silicon phosphide [R3m, No. 160], carriers: holes, per-atom: 0.1; r²SCAN; superconducting Tc at 0.1 holes/atom (r2SCAN): 0.0 K; anisotropic Tc at a doping of 0.1 holes per atom (r2SCAN): 0.0 K; electron-phonon coupling strength calculated with r2SCAN at a hole concentration of 0.1 per atom: 0.28; r2SCAN ωln for hole doping of 0.1 per atom: 18.7 meV